DFT results

Ac(111) on SrF₂(111) by r2SCAN+rVV10 with HSE06 band edges (remark: this method failed a lab check: a barrier's change between two metals on one substrate) => electron injection barrier 1.32 eV, hole injection barrier 7.75 eV
Cu(111) on WO3(010) (monoclinic tungsten trioxide structure) by r2SCAN+rVV10 with HSE06 band edges => electron injection barrier -0.04 eV
Ti₂AlC(0001) on BaMg₂P₂(10-11) by r2SCAN+rVV10 with HSE06 band edges (remark: this method failed a lab check: a barrier's change between two metals on one substrate) => electron injection barrier -0.0532 eV, hole injection barrier 1.81 eV
WB₂(0001) on Ge₂ON₂(010) by r2SCAN+rVV10 with HSE06 band edges (remark: this method failed a lab check: a barrier's change between two metals on one substrate) => electron injection barrier 1.84 eV, hole injection barrier 2.62 eV
ScAl₃(111) on BaNiO₃(10-10) by r2SCAN+rVV10 with HSE06 band edges (remark: this method failed a lab check: a barrier's change between two metals on one substrate) => electron injection barrier 0.53 eV, hole injection barrier 2.66 eV
In(101) on SrF2(110) (fluorite structure) by r2SCAN+rVV10 with HSE06 band edges => electron injection barrier 3.23 eV
Ir(001)/YF₃(010) by r2SCAN+rVV10 with HSE06 band edges => electron injection barrier 4.38 eV
Si(110) covered by Mo₃Si, with Y segregation by r2SCAN with HSE06 band edges (remark: this method failed its lab check) => electron injection barrier 0.46 eV, hole injection barrier 0.66 eV
P213 RhSi(110) on P-4m2 InGaAs2(112) [zincblende (110)] by r2SCAN+rVV10 with HSE06 band edges (remark: this method failed a lab check: a barrier's change between two metals on one substrate) => electron injection barrier 0.07 eV, hole injection barrier 0.49 eV
RhBi on AlN(0001) by r2SCAN with HSE06 band edges (remark: this method failed its lab check) => electron injection barrier 1.94 eV, hole injection barrier 3.66 eV
P63/mmc V2AlC(0001) on R-3m CaUO4(01-12) by r2SCAN+rVV10 with HSE06 band edges (remark: this method failed a lab check: a barrier's change between two metals on one substrate) => electron injection barrier 0.541 eV, hole injection barrier 3.05 eV
Os(0001)/Si-terminated La₂SiO₅(010) by r2SCAN+rVV10 with HSE06 band edges => electron injection barrier 2.51 eV
Si(111) covered by LaPb₃ by r2SCAN with HSE06 band edges (remark: this method failed its lab check) => electron injection barrier 0.40 eV, hole injection barrier 0.71 eV
Si(001) covered by CoSi₂, with Li segregation by r2SCAN with HSE06 band edges (remark: this method failed its lab check) => electron injection barrier 0.44 eV, hole injection barrier 0.68 eV
Ag(110) on BeTe(110) by r2SCAN+rVV10 with HSE06 band edges (remark: this method failed a lab check: a barrier's change between two metals on one substrate) => electron injection barrier 1.44 eV, hole injection barrier 0.942 eV
P63/mmc Ti(10-11) on Fdd2 PtF4(010) by r2SCAN+rVV10 with HSE06 band edges (remark: this method failed a lab check: a barrier's change between two metals on one substrate) => electron injection barrier 1.14 eV, hole injection barrier 2.16 eV